Nd3MoO7 (P212121)
functional: r2SCAN+U
average QTAIM atomic volume of Nd: 16.5 Å^3
average QTAIM atomic volume of Mo: 9.5 Å^3
average QTAIM atomic volume of O: 14.1 Å^3

Cl5 K1 Tc1 (#2)
functional: r2SCAN+rVV10
average QTAIM atomic volume of K: 21.2 Å^3
average QTAIM atomic volume of Tc: 12.5 Å^3
average QTAIM atomic volume of Cl: 28.6 Å^3

Ge3 O1 Zr5 (#193)
functional: r2SCAN
average QTAIM atomic volume of Zr: 14.8 Å^3
average QTAIM atomic volume of Ge: 23.4 Å^3
average QTAIM atomic volume of O: 11.4 Å^3

Cu1 Sc1 Zn1 (#189)
functional: r2SCAN
average QTAIM atomic volume of Sc: 11.5 Å^3
average QTAIM atomic volume of Cu: 19.0 Å^3
average QTAIM atomic volume of Zn: 17.7 Å^3